Computed values

With LDA+SOC, we obtain for CuAuLi$_{8}$ (I4$_{1}$/a, no. 88) a cell volume of 581.3 Å³ and a number of atoms in the cell of 40.

Calculations on Mo$_{4}$SeTe$_{7}$ (P3m1, no. 156) with LDA yield a unit cell volume (12 atoms) of 286.6 Å³.

With r²SCAN+rVV10, we obtain for RbNa$_{5}$Te$_{3}$ (Cmcm, no. 63) a unit-cell volume of 1188 Å³ and a number of atoms in the cell of 36.

Calculations on Sr2ZrTaO6 (I4/m) with PBEsol yield a unit-cell volume of 266.3 Å³, a number of atoms in the cell of 20 and a volume per atom of 13.32 Å³.

Calculations on CsBiMo2O8 (P-3m1) with PBEsol yield a conventional cell volume of 261.4 Å³ and a number of atoms in the cell of 12.

With PBE+D3(BJ), we obtain for Zn$_{2}$AsI (P3m1, no. 156) a conventional cell volume of 108.3 Å³ and a number of formula units Z of 1.

With r2SCAN, we obtain for BiRuO$_{3}$F (Cc, no. 9) a unit-cell volume of 312.2 Å³ and a number of atoms in the cell of 24.

With PET-OMat-S (machine-learned potential), we obtain for LiFeO$_{2}$ (lithium iron(III) oxide) (I4$_{1}$/amd, no. 141) (remark: doubtful) a unit cell volume (Z = 8) of 300.3 Å³ and a volume per atom of 9.385 Å³.

With PET-OMAD-S+D3(BJ) (machine-learned potential), we obtain for Sb2Te2SeS (P-1) a volume of the unit cell (12 atoms) of 310.8 Å³.

Calculations on MgZnSn$_{2}$P$_{4}$O$_{16}$ (C2/m, no. 12) with SevenNet-0 (machine-learned potential) yield a volume of the conventional unit cell (48 atoms) of 580.7 Å³.

With r2SCAN, we obtain for MnSnSb (Fmmm, no. 69) a volume of the unit cell of 521.5 Å³, a number of formula units Z of 8 and a volume per atom of 21.73 Å³.

With rev-vdW-DF2, we obtain for YGe$_{2}$SbSe$_{6}$ (R3, no. 146) a cell volume V (hexagonal axes, 30 atoms) of 816.0 Å³.